| compound | space group | functional | result |
|---|---|---|---|
| Ti2VC3 | I4/mmm | GGA-PBEsol | unit-cell volume (Z = 2) 113.7 Å³; volume per atom 9.477 Å³ |
| Al2In2NP3 | Cm, no. 8 | r²SCAN | volume of the unit cell 319.4 Å³; number of formula units Z 2; volume per atom 19.96 Å³ |
| AgIrMoW | Pmm2, no. 25 | MACE-MPA-0 (machine-learned potential) | unit-cell volume (8 atoms) 125.9 Å³ |
| FeGeLaSi | P21/m, no. 11 | r²SCAN | cell volume (Z = 2) 152.6 Å³ |
| NaAgS | P4/nmm | HSE | volume of the conventional unit cell (6 atoms) 119.9 Å³ |
| Fe8Hg3Mn2 | P-4m2, no. 115 | r²SCAN | unit-cell volume 193.3 Å³; number of formula units Z 1; volume per atom 14.87 Å³ |
| BiDy | Fm-3m, no. 225 | r²SCAN+rVV10 | unit cell volume (8 atoms) 245.9 Å³ |
| HfZr3O8 | Immm | GGA-PBE | conventional cell volume 623.3 Å³; number of formula units Z 4; volume per atom 12.98 Å³ |
| BiO3Sc | P3m1, no. 156 | MACE-MPA-0 (machine-learned potential) | cell volume (Z = 1) 68.36 Å³ |
| La15Mo8SbO48 | Cm | HSE | volume of the unit cell 2310 Å³; number of formula units Z 2 |
| HfAu2 | I4/mmm | r²SCAN+D3 | volume of the conventional unit cell (Z = 2) 108.5 Å³ |
| AgI6LaLi2 | P-3m1, no. 164 | PET-MAD-S 1.6 (machine-learned potential) | volume of the conventional unit cell (Z = 1) 536.8 Å³ |
| Ag3Pt | P4/mmm, no. 123 | DFT-LDA | cell volume V 62.48 Å³; number of atoms in the cell 4 |
| CoIn2Pd3 | Cm, no. 8 | GGA-PBEsol | unit cell volume (24 atoms) 376.8 Å³ |
| Co2InS2 | I4/mmm | SevenNet-0 (machine-learned potential) | unit-cell volume 178.6 Å³; number of atoms in the cell 10 |
| Al2BInN4 | Pm, no. 6 | GGA-PBE | conventional cell volume 85.52 Å³; number of atoms in the cell 8; volume per atom 10.69 Å³ |